compound & symmetry & case & theory & result & measured \\
\hline
ThHf2N4 & Cmcm & - & r2SCAN meta-GGA & ΔE_hull 0.0 meV per atom; atomization energy per atom 7.30 eV per atom; Fermi-level density of states 0.016 per eV per atom; γ_bare 0.28 mJ/(mol K²); theoretical density 11.52 g cm⁻³; formation energy per atom including spin-orbit coupling -1.900 eV per atom & - \\
Zr3NiIrPdAl3 & P-6, no. 174 & - & r2SCAN meta-GGA & ΔE_hull 0.0 meV per atom; atomization energy per atom 5.70 eV per atom; Fermi-level density of states 0.35 per eV per atom; γ_bare 7.47 mJ/(mol K²); theoretical density 7.74 g cm⁻³; formation energy per atom including spin-orbit coupling -0.846 eV per atom & - \\
YTiAs & I4/mmm, no. 139 & - & r2SCAN meta-GGA & ΔE_hull 88 meV per atom; atomization energy per atom 5.01 eV per atom; Fermi-level density of states 0.60 per eV per atom; γ_bare 4.26 mJ/(mol K²); theoretical density 5.74 g cm⁻³ & - \\
HfPt7 & I4/mmm, no. 139 & - & r2SCAN meta-GGA & ΔE_hull 27 meV per atom; atomization energy per atom 6.36 eV per atom; Fermi-level density of states 0.91 per eV per atom; γ_bare 17.12 mJ/(mol K²); theoretical density 20.37 g cm⁻³; formation energy per atom including spin-orbit coupling -0.573 eV per atom & - \\
NiMnNp2S5 & Cmc21, no. 36 & - & r2SCAN meta-GGA & ΔE_hull 53 meV per atom; atomization energy per atom 5.01 eV per atom; Fermi-level density of states 0.30 per eV per atom; γ_bare 6.30 mJ/(mol K²); theoretical density 7.12 g cm⁻³; formation energy per atom including spin-orbit coupling -1.465 eV per atom & - \\
Li4V3(CO3)6 & P-1, no. 2 & - & r2SCAN+U & ΔE_hull 36 meV per atom; Fermi-level density of states 0.19 per eV per atom; γ_bare 14.3 mJ/(mol K²); theoretical density 2.94 g cm⁻³ & - \\
La3Mg3Pd2In & P-62m, no. 189 & - & r2SCAN meta-GGA & ΔE_hull 53 meV per atom; atomization energy per atom 3.63 eV per atom; Fermi-level density of states 0.56 per eV per atom; γ_bare 11.88 mJ/(mol K²); theoretical density 5.98 g cm⁻³ & - \\
Ti5Ge3 & P63/mcm, no. 193 & - & r2SCAN meta-GGA & lattice vibrational entropy at 50 K 9.6 J/(mol K); lattice vibrational entropy at 100 K 52.0 J/(mol K); lattice vibrational entropy at 200 K 144.0 J/(mol K); lattice vibrational entropy at 298 K 212.8 J/(mol K); lattice vibrational entropy at 600 K 344.8 J/(mol K); lattice vibrational entropy at 1000 K 445.6 J/(mol K) & - \\
ScHfPdAu & F-43m, no. 216 & - & r2SCAN meta-GGA & ΔE_hull 91 meV per atom; atomization energy per atom 5.16 eV per atom; Fermi-level density of states 0.73 per eV per atom; γ_bare 6.92 mJ/(mol K²); theoretical density 11.69 g cm⁻³; formation energy per atom including spin-orbit coupling -0.704 eV per atom & - \\
ZnSnTeO6 & P321, no. 150 & - & r2SCAN meta-GGA & lattice vibrational entropy at 50 K 9.0 J/(mol K); lattice vibrational entropy at 100 K 38.7 J/(mol K); lattice vibrational entropy at 200 K 103.5 J/(mol K); lattice vibrational entropy at 298 K 162.0 J/(mol K); lattice vibrational entropy at 600 K 294.3 J/(mol K); lattice vibrational entropy at 1000 K 402.3 J/(mol K) & - \\
CoRhTe4 & P2/m, no. 10 & - & r2SCAN+rVV10 & ΔE_hull 34 meV per atom; atomization energy per atom 3.77 eV per atom; Fermi-level density of states 0.49 per eV per atom; γ_bare 6.90 mJ/(mol K²); theoretical density 7.98 g cm⁻³; formation energy per atom including spin-orbit coupling -0.301 eV per atom & - \\
TiCuSi2 & I4/mmm, no. 139 & - & r2SCAN meta-GGA & ΔE_hull 96 meV per atom; atomization energy per atom 4.82 eV per atom; Fermi-level density of states 0.35 per eV per atom; γ_bare 3.24 mJ/(mol K²); theoretical density 5.07 g cm⁻³ & - \\
CaMgPdGe2 & I-4m2, no. 119 & - & r2SCAN meta-GGA & ΔE_hull 12 meV per atom; atomization energy per atom 3.77 eV per atom; Fermi-level density of states 0.27 per eV per atom; γ_bare 3.15 mJ/(mol K²); theoretical density 5.38 g cm⁻³ & - \\
rhombohedral LaCuO3 & - & +1.2% uniaxial deformation along [11-20] & PBEsol+DMFT & electronic specific heat coefficient 3.585 mJ/(mol K²) & - \\
Ta2NbC3 & I4/mmm & - & PET-MAD, by thermodynamic integration & melting temperature from a universal interatomic potential 3518 K; heat of fusion by a universal potential 462.6 kJ/mol; volume change on fusion calculated with a universal interatomic potential 13.8 % & - \\
Sr3Mn2O7 & I4/mmm & - & r2SCAN+U & constant-volume heat capacity (Cv, 50 K) 30 J/(mol K); constant-volume heat capacity (Cv, 100 K) 101 J/(mol K); constant-volume heat capacity (Cv, 200 K) 197 J/(mol K); constant-volume heat capacity (Cv, 298 K) 241 J/(mol K); constant-volume heat capacity (Cv, 600 K) 282 J/(mol K); constant-volume heat capacity (Cv, 1000 K) 293 J/(mol K) & - \\
nickel orthotitanate (Ni2TiO4) & Fd-3m, no. 227 & - & harmonic phonons (r2SCAN, with PBEsol+U's Born charges) & ratio of the frequencies just above and just below the lowest phonon gap in r2SCAN (1 for a gapless spectrum) 1.26; zero-point energy (r2SCAN) 67.8 meV per atom; S_vib(298 K, r2SCAN) 121.8 J/(mol K); r2SCAN harmonic phonon heat capacity at 298 K 133.7 J/(mol K) & - \\
ScNi4Cu2 & I4/mmm, no. 139 & - & r2SCAN meta-GGA & ΔE_hull 109 meV per atom; atomization energy per atom 4.47 eV per atom; Fermi-level density of states 0.60 per eV per atom; γ_bare 9.87 mJ/(mol K²); theoretical density 7.92 g cm⁻³ & - \\
zincblende mercury sulfide (HgS) & - & - & r2SCAN+rVV10 & lattice vibrational entropy at 50 K 26.4 J/(mol K); lattice vibrational entropy at 100 K 45.4 J/(mol K); lattice vibrational entropy at 200 K 72.4 J/(mol K); lattice vibrational entropy at 298 K 90.6 J/(mol K); lattice vibrational entropy at 600 K 124.4 J/(mol K); lattice vibrational entropy at 1000 K 149.6 J/(mol K) & standard entropy = 84.1 J/(mol K) (black, 298 K) \\
V2BC & Cmcm, no. 63 & - & r2SCAN, harmonic & ratio of the frequencies just above and just below the lowest phonon gap in r2SCAN (1 for a gapless spectrum) 1.27; zero-point energy (r2SCAN) 83.4 meV per atom; S_vib(298 K, r2SCAN) 54.8 J/(mol K) & - \\
MgRh2Ge & P4/mmm & - & r2SCAN meta-GGA & ΔE_hull 21 meV per atom; atomization energy per atom 4.74 eV per atom; Fermi-level density of states 0.41 per eV per atom; γ_bare 3.84 mJ/(mol K²); theoretical density 9.03 g cm⁻³ & - \\
Ce4N2Te2Se & C2/m, no. 12 & - & r2SCAN+rVV10 & ΔE_hull 0.0 meV per atom; atomization energy per atom 5.77 eV per atom; Fermi-level density of states 0.82 per eV per atom; γ_bare 17.37 mJ/(mol K²); theoretical density 6.63 g cm⁻³; formation energy per atom including spin-orbit coupling -1.913 eV per atom & - \\
Pd7Al2Sn & I4/mmm & - & r2SCAN meta-GGA & ΔE_hull 92 meV per atom; atomization energy per atom 4.52 eV per atom; Fermi-level density of states 0.26 per eV per atom; γ_bare 6.2 mJ/(mol K²); theoretical density 9.50 g cm⁻³; formation energy per atom including spin-orbit coupling -0.599 eV per atom & - \\
Y4ScSe7 & Cm, no. 8 & - & r2SCAN+rVV10 & ΔE_hull 7 meV per atom; atomization energy per atom 5.51 eV per atom; Fermi-level density of states 0.14 per eV per atom; γ_bare 4.1 mJ/(mol K²); theoretical density 5.31 g cm⁻³ & - \\
Zr2TiIn3 & Cmmm & - & r2SCAN meta-GGA & ΔE_hull 0.0 meV per atom; atomization energy per atom 4.26 eV per atom; Fermi-level density of states 0.54 per eV per atom; γ_bare 7.68 mJ/(mol K²); theoretical density 7.54 g cm⁻³ & - \\
LaNiBN & P4/nmm & - & r2SCAN meta-GGA & ΔE_hull 4 meV per atom; atomization energy per atom 5.93 eV per atom; Fermi-level density of states 0.44 per eV per atom; γ_bare 4.12 mJ/(mol K²); theoretical density 7.12 g cm⁻³ & - \\
ScTi2Nb & P4/mmm, no. 123 & - & r2SCAN meta-GGA & ΔE_hull 76 meV per atom; atomization energy per atom 4.88 eV per atom; Fermi-level density of states 1.51 per eV per atom; γ_bare 14.24 mJ/(mol K²); theoretical density 5.00 g cm⁻³ & - \\
MnFe2Ni & R-3m, no. 166 & - & PBEsol+DMFT & electronic specific heat coefficient 32.712 mJ/(mol K²) & - \\
ErAsSe & Pnma, no. 62 & - & r2SCAN meta-GGA & lattice vibrational entropy at 50 K 12.0 J/(mol K); lattice vibrational entropy at 100 K 40.5 J/(mol K); lattice vibrational entropy at 200 K 83.7 J/(mol K); lattice vibrational entropy at 298 K 111.9 J/(mol K); lattice vibrational entropy at 600 K 163.2 J/(mol K); lattice vibrational entropy at 1000 K 201.3 J/(mol K) & - \\
Zr4Co3NiSi4 & I-42m, no. 121 & under biaxial strain of +1.5% in the (001) plane, other dimensions fixed & PBEsol+DMFT & electronic specific heat coefficient 71.24 mJ/(mol K²) & - \\
Mg2Cu4Al3 & Cmce, no. 64 & - & r2SCAN meta-GGA & ΔE_hull 70 meV per atom; atomization energy per atom 3.48 eV per atom; Fermi-level density of states 0.35 per eV per atom; γ_bare 7.38 mJ/(mol K²); theoretical density 4.71 g cm⁻³ & - \\
AgSnO(AsO4) & C2/c, no. 15 & - & r2SCAN meta-GGA & constant-volume heat capacity (Cv, 50 K) 35.2 J/(mol K); constant-volume heat capacity (Cv, 100 K) 76.0 J/(mol K); constant-volume heat capacity (Cv, 200 K) 124.8 J/(mol K); constant-volume heat capacity (Cv, 298 K) 151.2 J/(mol K); constant-volume heat capacity (Cv, 600 K) 183.2 J/(mol K); constant-volume heat capacity (Cv, 1000 K) 192.8 J/(mol K) & - \\